We ran DFT (r2SCAN) on monoclinic Ca₂LaOsO₆ in Pc, #7 and found that its magnetic moment is 0.00 μB/formula unit.

We ran r²SCAN+rVV10 on cubic Mg₃WN₄ in P4̄3m, #215 and found that its magnetic moment is 0.00 μB/formula unit.

When GdIr4Be in Cmmm is calculated with DFT (r2SCAN), the magnetic moment is 0.00 μB/formula unit.

We ran hybrid DFT (HSE06) on half-Heusler TiNiSn in F-43m and found that its magnetic moment is 0.00 μB/formula unit.